Within r2SCAN with independent particles and HSE06's gap, at 589 nm, Hf₂Ba₃O₇ (I4/mmm) is found to have a birefringence at 589 nm, if that lies below the direct gap of 0.025 and a refractive index at 589 nm, if that lies below the direct gap of 2.02.